## Ca4Al6O13 (space group I-43m)
PBEsol results
cell volume (46 atoms): 677.9 Å³